DFT results

[DFT (LDA)] Mo1 S2 Se2 W1 (P1, no. 1) (remark: doubtful: it includes the strain energy of another functional's geometry): formation energy = -0.86 eV/atom
[DFT (r2SCAN)] Ru1 S8 Ti4 (C2/m, no. 12): formation energy = -1.42 eV/atom
[r2SCAN+rVV10] Cd2 Pb1 Se3 (C2/c, no. 15): formation energy = -0.66 eV/atom
[r2SCAN+rVV10] As1 Bi2 Te2 Tl1 (P-3m1, no. 164): formation energy = -0.21 eV/atom
[r2SCAN+rVV10] Br8 Pu1 Sr2 Tl1 (P2/m, no. 10): formation energy = -1.95 eV/atom
[OFR2] Hf2 N3 Ru1 (I4/mmm, no. 139): formation energy = -1.31 eV/atom
[DFT (r2SCAN)] Os1 Re1 Si3 W1 Zr3 (Pm, no. 6): formation energy = -0.78 eV/atom
[DFT (r2SCAN)] MgHfCoPt (F-43m): formation energy = -0.68 eV/atom
[vdW-DF3-opt2] Ba1 La1 Sb2 Zn2 (P-3m1, no. 164) (remark: doubtful: it includes the strain energy of another functional's geometry): formation energy = -0.72 eV/atom
[DFT (r2SCAN)] N2 Ta1 Ti1 (P4/mmm, no. 123): formation energy = -1.50 eV/atom
[DFT (r2SCAN)] F7 La1 Zr1 (P21, no. 4): formation energy = -4.22 eV/atom
[DFT (r2SCAN)] Ag1 Sc1 Y4 (P4/mmm, no. 123): formation energy = -0.06 eV/atom
[LAK] GdCd4O(BO3)3 (Cm): formation energy = -2.29 eV/atom
[DFT (r2SCAN)] Ac2 Cu2 O5 (C2/m, no. 12): formation energy = -2.34 eV/atom
[DFT (r2SCAN)] Ba4 Hg3 In1 (I4/mmm, no. 139): formation energy = -0.58 eV/atom
[mBEEF] Al3 Ga1 La2 Pt4 (P-4m2, no. 115): formation energy = -1.23 eV/atom
[hybrid DFT (HSE06)] WC (P63/mmc): formation energy = 0.06 eV/atom; vs measured: WC (simple hexagonal metal sublattice, P-6m2): formation enthalpy = -41 kJ/mol (298 K)
[DFT (r2SCAN)] Ca2La3Ni2 (C2/m): formation energy = -0.12 eV/atom
[TM] Ba4Au2O (I4/mmm) (remark: doubtful: it includes the strain energy of another functional's geometry): formation energy = -1.03 eV/atom
[r2SCAN+rVV10] NaCaInBr6 (P-31c): formation energy = -1.60 eV/atom
[r2SCAN+U] Ir1 O9 V3 (C2/c, no. 15): formation energy = -2.03 eV/atom
[r2SCAN+rVV10] Ba1 Na1 O9 P3 (P-1, no. 2): formation energy = -2.65 eV/atom
[hybrid DFT (HSE06)] Ba2Si3 (Cmcm) (remark: doubtful: it includes the strain energy of another functional's geometry): formation energy = -0.41 eV/atom
[DFT (r2SCAN)] In4 Pd1 (P4/mmm, no. 123): formation energy = -0.26 eV/atom
[r2SCAN+rVV10] NaLuTe2 (R-3m): formation energy = -1.49 eV/atom
[MACE-MPA-0 (machine-learned potential)] Pt2P (P4/mmm): formation energy = -0.15 eV/atom
[r2SCAN+rVV10] Au1 In2 Li1 Te4 (I-42m, no. 121): formation energy = -0.48 eV/atom
[DFT (r2SCAN)] Al3 Cu1 Hf2 (P63/mmc, no. 194): formation energy = -0.50 eV/atom
[r2SCAN+rVV10] Cs2YbMgBi2 (P-4m2): formation energy = -0.75 eV/atom
[r2SCAN+U] K2CrSnF6 (C2/m): formation energy = -2.70 eV/atom
[hybrid DFT (HSE06)] Ba1 Mg2 Sr1 (P4/mmm, no. 123): formation energy = -0.05 eV/atom
[DFT (PBEsol)] La3YAu4Sn4 (C2/m): formation energy = -0.85 eV/atom